First-principles data

With HSE06, we obtain for In<sub>2</sub>SiBi<sub>2</sub> (C2/m) a calculated energy gap of 0.0 eV.

Calculations on NaGdPo<sub>2</sub> (R-3m) with HSE06 yield a calculated energy gap of 1.5 eV.

Calculations on LiY<sub>2</sub>FeO<sub>6</sub> (R-3) with HSE06 yield a calculated energy gap of 2.6 eV.

Calculations on ScMo<sub>2</sub>O<sub>6</sub> (P4<sub>2</sub>/mnm) (without spin polarization) with r²SCAN yield a calculated energy gap of 0.0 eV.

With r²SCAN, we obtain for TcSi (P-6m2) a calculated energy gap of 0.0 eV.

As measured, Ag2O (Pn-3m) has a band gap of 1.2 eV (approximate value). With HSE06, we obtain for cuprite-type silver(I) oxide a calculated energy gap of 1.1 eV.

With r2SCAN+rVV10, we obtain for Ti<sub>6</sub>Ru<sub>6</sub>AsP<sub>5</sub> (P-62m) a calculated energy gap of 0.0 eV.

Calculations on Zr<sub>5</sub>As<sub>3</sub>O (P6<sub>3</sub>/mcm) with r²SCAN yield a calculated energy gap of 0.0 eV.

With HSE06, we obtain for KPbMnBr<sub>5</sub> (C2/c) a calculated energy gap of 4.1 eV.

Calculations on Co2TiO4 (Imma) with HSE06 yield a calculated energy gap of 2.1 eV.

With WC, we obtain for Sc6P4SeS (C2) (on the lattice of Sc6As4SeS) a calculated energy gap of 0.0 eV.

With HSE06, we obtain for Cu₂RhCl₆ (P1̄, triclinic) a calculated energy gap of 0.0 eV.